First-principles data

## Sr2Au6ZnSi in R-3m
r²SCAN results
number of electrons in occupied 5d states per Au atom: 9.8
Au 5d-band center vs. EF (occupied states): -4.86 eV
number of electrons in occupied 3d states per Zn atom: 10
Zn 3d-band center vs. EF (occupied states): -7.65 eV
number of electrons in occupied 3p states per Si atom: 3.4
Si 3p-band center vs. EF (occupied states): -4.35 eV